First-principles data

At the r2SCAN level, CaTiAs2 in R-3m, no. 166 shows a λ⟨ω²⟩ (r2SCAN, with any SOC correction) of 106 meV² and a logarithmic average phonon frequency ω_log of 19.3 meV.